Simulation summary

## ScCdCuTl2Te4 [P3m1, trigonal]
r²SCAN results
volume of the conventional unit cell: 282.2 Å³
number of formula units Z: 1
volume per atom: 31.35 Å³

## Al2Ga2CuLi3Ge8N16 [P1, triclinic]
r²SCAN results
volume of the conventional unit cell: 349.4 Å³
number of atoms in the cell: 32
volume per atom: 10.92 Å³